| Crystal | Functional | Remark | κAF at 300 K [W m⁻¹ K⁻¹] | Thermal diffusivity D at T = 300 K [mm²/s] |
|---|---|---|---|---|
| a-Ta0.44Si0.37Hf0.19O2.22 | r²SCAN+rVV10 | a learned potential made the glass; this method failed its lab check; its conductivities tend to be low | 0.603 | 0.296 |
| a-Al0.63Si0.32B0.05OxNy (N/(N+O) = 0.33) | r²SCAN+rVV10 | a learned potential made the glass; this method failed its lab check; its conductivities tend to be low | 1.30 | 0.576 |
| amorphous Ga9Ge7Te84 | r²SCAN+rVV10 | a learned potential made the glass; this method failed its lab check; its conductivities tend to be low | 0.132 | 0.115 |
| a-Si0.74Al0.26OxNy (N/(N+O) = 0.37) | r²SCAN+rVV10 | a learned potential made the glass; this method failed its lab check; its conductivities tend to be low | 1.17 | 0.564 |